DFT results

Q: What does PBE0 give for alpha-Bi2Mg3?
A: The c33 is 76.6 GPa, the c44 is 13.2 GPa and the c66 is 16.8 GPa.

Task: estimate the DFT-r2SCAN result for scheelite-type ZrGeO4 (-1.5% (001) biaxial strain).
Answer: out-of-plane strain normal to (001) 1.367 %